Calculated properties

crystal	symmetry	method	result
HfNbNiGe2	C2/m	DFT (r2SCAN)	absorption cross section per unit volume of a small sphere in water from 400 to 700 nm 12 μm²/μm³; absorption cross section per unit volume of a small sphere in water from 700 to 1350 nm 4.6 μm²/μm³
Sn$_{2}$Bi$_{2}$Te$_{5}$	P$\bar{3}$m1	vdW-DF-cx	density 7.27 g/cc; E$_{hull}$ (compound itself excluded from the hull) 0 meV/atom